[PET-OMat-S (machine-learned potential)] hexagonal ZrPdSi (P6_3mc): cell volume = 102.9 Å³, number of formula units Z = 2